Cr2MoV3 (space group P4/mmm) was studied in r2SCAN meta-GGA, where its real part of the relative permittivity at 633 nm equals 6.4 and its imaginary part of the dielectric function at 633 nm equals 31.
Within r2SCAN meta-GGA, Ti2P (space group P-62m) is found to have a real part of the relative permittivity at 633 nm of -8.1 and an imaginary part of the dielectric function at 633 nm of 23.
Within r2SCAN+rVV10, InAu2CuTe4 (space group I-42m) is found to have a real part of the relative permittivity at 633 nm of 3.7 and an imaginary part of the dielectric function at 633 nm of 3.1.
Within r2SCAN meta-GGA, IrRh4Ta5 (space group P4/mmm) is found to have a real part of the relative permittivity at 633 nm of 9.0 and an imaginary part of the dielectric function at 633 nm of 23.